DFT results

Q: What does r²SCAN, by a search for non-collinear orders give for Ru4TiCr2MgBa8O24 (P4/mmm, no. 123)?
A: The total magnetization from a noncollinear calculation is 4.41 μB per formula unit.

Task: estimate the GGA-PBEsol result for TiWZrN2 (Cc, no. 9).
Answer: bulk elastic modulus 274 GPa

Task: estimate the r²SCAN result for In3Pd2NiCa6 (Cmmm, no. 65).
Answer: avg. distance from Ni to its 8 NNs 3.024 Å

Q: What does r²SCAN+rVV10 give for C2H5N9O (P21/c, no. 14)?
A: The shortest H–O bond length is 0.98 Å, the shortest H–N bond length is 1.03 Å, the minimum N–N interatomic distance is 1.29 Å and the shortest C–N bond length is 1.33 Å.

Task: estimate the r²SCAN with HSE06 band edges result for a native oxygen interstitial (O_i) in ZrPO4F (C2/c, no. 15).
Answer: (0/+) CTL above the VBM 1.35 eV, (0/+) CTL below the CBM 4.79 eV, (−/0) CTL above the VBM 2.39 eV and (−/0) CTL below the CBM 3.75 eV

Q: What does HSE06 give for LaKI4 (P2/m, no. 10)?
A: The computed energy band gap is 3.38 eV.

Task: estimate the r²SCAN result for Ba5B3O9F (Pnma, no. 62) (at 300 K).
Answer: κ_lat 0.90 W/m-K, κL (isotopically pure) 0.93 W/m-K, lattice contribution to the thermal conductivity with 100 nm grains 0.81 W/m-K, lattice component of thermal diffusivity 0.48 mm²/s, isochoric volumetric heat capacity 1.88 MJ/(m³ K) and heat-capacity-weighted relative anharmonic linewidth (% of phonon frequency) 4.6

Q: What does r²SCAN give for MnSc6P2 (P-62m, no. 189)?
A: The L* is 71, the CIE 1976 a* coordinate is 3, the b* (CIELAB color) is 10 and the C* is 10.

Q: What does r²SCAN give for ScSb2 (Pnma)?
A: The 3d-projected electron count per Sc site in the occupied bands is 1.9, the DOS-weighted average of E − EF over occupied Sc 3d states is -1.78 eV, the 5s-projected electron count per Sb site in the occupied bands is 1.7, the DOS-weighted average of E − EF over occupied Sb 5s states is -9.22 eV, the 5p-projected electron count per Sb site in the occupied bands is 3.5 and the DOS-weighted average of E − EF over occupied Sb 5p states is -2.80 eV.

Q: What does r²SCAN give for RuTi15S32 (R-3m, no. 166)?
A: The density is 3.27 g/cc, the energy above the convex hull of competing phases is 46 meV atom⁻¹, the cohesive energy Ec is 4.97 eV/atom and the D(EF) is 0.17 per eV per atom.

Q: What does HSE06 give for Hf2FeNi9 (P4/mmm)?
A: The computed energy band gap is 0.00 eV.

Task: estimate the r²SCAN result for Cu4Ce4Cs2S9 (C2/m, no. 12).
Answer: magnetization M 0.21 μB per atom

Task: estimate the PBEsol+DMFT result for Co5Zr (F-43m, no. 216).
Answer: max. long-lived d moment (PM state) 1.533 μB and max. d-shell μ_inst 1.829 μB

Task: estimate the r²SCAN result for Mo3HfS5Te3 (P3m1, no. 156) (remark: doubtful: it includes the strain energy of another functional's geometry).
Answer: formation energy per atom -0.77 eV/atom

Task: estimate the r²SCAN result for SnAuCoSe3 (Cmcm, no. 63).
Answer: average QTAIM atomic volume of Co 11.2 Å³, average QTAIM atomic volume of Au 24.8 Å³, average QTAIM atomic volume of Sn 20.3 Å³ and average QTAIM atomic volume of Se 24.7 Å³

Task: estimate the HSE06 + SOC result for electrons in BaPt4As6 (C2/c).
Answer: thermoelectric power at room temperature and a carrier density of 1e+18 cm⁻³ -402 uV/K, thermoelectric power at room temperature and a carrier density of 1e+19 cm⁻³ -213 uV/K, thermoelectric power at room temperature and a carrier density of 1e+20 cm⁻³ -70 uV/K and thermoelectric power at room temperature and a carrier density of 1e+21 cm⁻³ -24 uV/K

Task: estimate the rVV10 result for C6H14N8NiO2 (P21/c, no. 14) (at 8 GPa).
Answer: computed energy band gap 1.09 eV

Q: What does r²SCAN+rVV10 give for C5H5BrN2 (P21/c, no. 14)?
A: The average C Bader charge is 0.31 e, the average H Bader charge is 0.23 e, the average N Bader charge is -1.31 e and the average Br Bader charge is -0.10 e.

Q: What does r²SCAN give for a neutral tantalum monovacancy (V_Ta) (next to 3 Se and 3 Te) in WTaSe2Te2 (P3m1, no. 156) (36-atom cell)?
A: The density of states within about 0.4 eV of the Fermi energy is 0.332 states/eV per atom.

Task: estimate the HSE06 result for TiPt2Al4 (R-3m).
Answer: density of states within about 0.2 eV of the Fermi energy 0.326 states/eV per atom, spin polarization ratio near the Fermi energy 44.19 % and largest atomic spin magnetic moment 0.994 μB

Q: What does r²SCAN give for NaLi3Si6 (Pnma)?
A: The mean force-constant self-term for Na is 30 N/m, the mean force-constant self-term for Li is 37 N/m and the mean force-constant self-term for Si is 160 N/m.

Q: What does r²SCAN give for Sn2NbTi5 (I4/mmm, no. 139)?
A: The N(EF) with SOC is 0.76 per eV per atom.

Q: What does SevenNet-0 (machine-learned potential) give for Hf2NiFeO6 (R3, no. 146)?
A: The C44 is 22.01 GPa, the Poisson's ratio from the Hill-averaged bulk and shear moduli is 0.393, the polycrystalline longitudinal sound velocity is 4.530 km/s, the polycrystalline transverse sound velocity is 1.901 km/s and the Debye temperature from elastic wave velocities is 280.6 K.

Task: estimate the r²SCAN+rVV10 result for K2NaAlP2 (Ibam).
Answer: stiffness matrix element C44 13.4 GPa, stiffness matrix element C55 29.2 GPa and stiffness matrix element C66 14.1 GPa